Simulation summary

DFT (PBEsol) gives CuAu-ordered GaAlN2 a conventional cell volume of 43.66 Å³ and a number of formula units Z of 1.
DFT (PBEsol) gives In3Mn2Y3 in P-62m a unit-cell volume (8 atoms) of 182.0 Å³.
HSEsol predicts that OsN2 in Pnnm has a unit-cell volume (Z = 2) of 52.46 Å³ and a volume per atom of 8.743 Å³.
SevenNet-l3i5 (machine-learned potential) gives GaTiLa2O6 in R-3 a volume of the conventional unit cell (hexagonal axes, Z = 3) of 369.9 Å³.